DFT results

crystal, method, remark, result
zircon-type ZrSiO₄(100) on calcium ferrite-type SrIn₂O₄(100), r2SCAN+rVV10, -, ideal work of separation 1.76 J m-2; closest atomic contact across the interface 2.11 Å; interface dipole 1.18 eV
Cr(110) on KTaO3(110) (cubic perovskite structure), r2SCAN+rVV10, this method failed a lab check: a work of adhesion's change between two substrates, "ideal work of separation 1.97 J m-2; effective work of adhesion min(W_sep, 2γ_metal) 1.97 J m-2; angle of contact 112 °"
cubic HfN(100) on NaCl-type TbTe(100), r2SCAN+rVV10, -, ideal work of separation 0.97 J m-2; closest atomic contact across the interface 2.68 Å; CPD -1.12 eV
hexagonal Zr₅Si₃(0001) on rhombohedral TlBiS₂(0001), r2SCAN+rVV10, this method failed a lab check: work of separation, ideal work of separation 1.94 J m-2
orthorhombic Si₂N₂O(010) on trigonal GaAsO₄(0001), r2SCAN+rVV10, -, ideal work of separation 2.47 J m-2; closest atomic contact across the interface 1.66 Å; interface dipole 0.35 eV
defect chalcopyrite ZnAl₂Te₄(100) on orthorhombic Zn₂SnO₄(001) [spinel (100)], r2SCAN+rVV10, -, ideal work of separation 0.224 J m-2; closest atomic contact across the interface 1.99 Å; interface dipole 0.308 eV
orthorhombic WTe₂(001) on face-centered cubic Au(111), r2SCAN+rVV10, -, ideal work of separation 0.792 J m-2; closest atomic contact across the interface 2.74 Å; CPD -0.544 eV
"trigonal MgI₂(0001) on rosiaite-type PbSb₂O₆(112̄0), lattice match 3", r2SCAN+rVV10, -, ideal work of separation 0.223 J m-2; closest atomic contact across the interface 3.15 Å; interface dipole -0.238 eV
tetragonal FeNi(001) on tetragonal BaTiO₃(100), r2SCAN+rVV10, this method failed a lab check: work of separation, ideal work of separation 2.16 J m-2
Nb₂AgS₄ bilayer, r2SCAN+rVV10, this method failed a lab check: work of separation, W_sep 0.400 J m-2
Pmmn RuB2(001) on Pbcn BiVO4(010), r2SCAN+rVV10, this method failed a lab check: work of separation, ideal work of separation 1.38 J m-2
"rhombohedral As(0001) on fcc Cu(100), lattice match 3", r2SCAN+rVV10, -, ideal work of separation 1.39 J m-2; closest atomic contact across the interface 2.33 Å; CPD -0.266 eV
RuAl(110) bonded to W₂C(111) (ζ-Fe2N structure), r2SCAN+rVV10, -, "ideal work of separation 3.67 J m-2; effective work of adhesion min(W_sep, 2γ_metal) 3.67 J m-2; angle of contact 69 °; equilibrium interface separation deq 1.79 Å"
rhombohedral CaCN₂(011̄2) on orthorhombic MgSiN₂(010), r2SCAN+rVV10, -, ideal work of separation 0.841 J m-2; closest atomic contact across the interface 2.09 Å; interface dipole -0.348 eV
tetragonal TiSb₂(110) on cubic HfN(100), r2SCAN+rVV10, -, ideal work of separation 1.64 J m-2; closest atomic contact across the interface 2.95 Å; CPD 2.80 eV
α-Tl(101̄0) on cubic AlP(110), r2SCAN+rVV10, this method failed a lab check: work of separation, ideal work of separation 0.58 J m-2